Calculated properties

| Formula | Symmetry | Theory | Result |
|---|---|---|---|
| rhombohedral K2CaSc2Te5 | R3m | DFT (r2SCAN) | unit-cell volume (hexagonal axes, 30 atoms) 989.1 Å³; volume per atom 32.97 Å³ |
| KAg3Br4 | Pm-3m | DFT (PBEsol) | unit cell volume 201.0 Å³; number of formula units Z 1 |
| hexagonal Mg6IrBi2 | P-62m | DFT (r2SCAN) | unit cell volume (Z = 1) 205.7 Å³; volume per atom 22.85 Å³ |
| WSn2S4Se2 | P-6m2 | r2SCAN+D3(BJ) | conventional cell volume 203.8 Å³; number of atoms in the cell 9 |